Formula	Symmetry	Method	Remark	M_tot [μB per formula unit]
GeAs4Te5	P3m1	r2SCAN+rVV10	-	0.00
Tl2Mn3Cl8	R-3m	r2SCAN+U+rVV10	the magnetic order is undecided	0.00
BiAl(AsO3)(BO3)	P21	r2SCAN	-	0.00
Cs2PbSnF6	R3	r2SCAN+rVV10	-	0.00
RbGeBr3	R3m	r2SCAN+rVV10	-	0.00
EuInBS4	Ama2	r2SCAN+rVV10	-	0.00
Ba2Cu3O6	P42212	r2SCAN	the magnetic order is undecided	1.00
AcH2	Fm-3m	r2SCAN	-	0.00
SrSi2S5	I-42d	r2SCAN	-	0.00
Ba2Ni2US5	C2/m	r2SCAN	-	0.00
HfIn4C4	P-3m1	r2SCAN	-	0.00
TaMnNi2	I4/mmm	r2SCAN	-	2.85